First-principles data

DFT-r2SCAN predicts that TiGaAl4 (space group Cmc21) has a width of the energy range where the principal components of Re ε differ in sign of 0.00 eV and a mean imaginary part of the interband dielectric function from 800 to 2500 nm of 67. r2SCAN+rVV10 predicts that amorphous ZrO2–TiO2 (90 mol% ZrO2, 10 mol% TiO2) (remark: a learned potential made the glass) has a ρ of 5.432 g/cm³, an elastic modulus (E) of 146.402 GPa, a mean cationic coordination number ⟨CN⟩ of 6.580, a mean bond distance of 2.124 angstrom and a formation energy of -3.631 eV atom⁻¹. DFT-r2SCAN gives V2Ba5O4S8 (space group Cmce) a shortest V–O distance of 1.67 angstrom, a shortest S–S distance of 2.12 angstrom, a shortest V–S distance of 2.18 angstrom, a shortest Ba–O distance of 2.69 angstrom and a shortest Ba–S distance of 3.13 angstrom. DFT-r2SCAN gives BaCoCm2S5 (space group I4/mcm) an energy above the hull (EAH) of 20 meV/atom, an atomization energy per atom of 5.16 eV atom⁻¹, a mass density of 6.93 g/cm³, a total magnetization of 0.00 μB per formula unit and a ΔH_f (incl. SOC) of -1.916 eV atom⁻¹. DFT-r2SCAN gives Heusler GaTiRu2 a calculated band gap of 0.00 eV. DFT-r2SCAN predicts that CoMn2Cr (space group P4/mmm) has a small-sphere absorption in water over the 400–700 nm range of 9.5 μm²/μm³ and a small-sphere absorption in water over the 700–1350 nm range of 3.9 μm²/μm³. r2SCAN and r2SCAN+rVV10 predicts that Mo3Se4S2 (space group P3m1) has an electronic part of the relative permittivity (ε_el) of 12.0, an ε_ion of 0.23, a n of 3.46, a n_max − n_min of 1.531, a reflectivity below the band gap of 0.305 and an electronic polarizability of 34.4 Å³ per formula unit. HSE06 + SOC predicts that electron transport in K2NiF4-type Ca2GeO4 has an absolute Seebeck coefficient S(T = 300 K) at doping level N = 1e+18 cm⁻³ of -384 μV/K, an absolute Seebeck coefficient S(T = 300 K) at doping level N = 1e+19 cm⁻³ of -195 μV/K and an absolute Seebeck coefficient S(T = 300 K) at doping level N = 1e+20 cm⁻³ of -60 μV/K.